| formula | space group | functional | result |
|---|---|---|---|
| BiCl6K3 | Fm-3m, cubic | GGA-PBEsol | volume of the unit cell (Z = 4) 1395 Å³ |
| LiRhSc2 | Fm-3m, cubic | GGA-PBEsol | unit cell volume 272.8 Å³; number of formula units Z 4; volume per atom 17.05 Å³ |
| gallium phosphide | P42/mnm, tetragonal | PET-OMAD-S (machine-learned potential) | unit-cell volume (Z = 4) 169.4 Å³ |
| Ti3Fe | Fm-3m | r²SCAN | cell volume (16 atoms) 248.0 Å³ |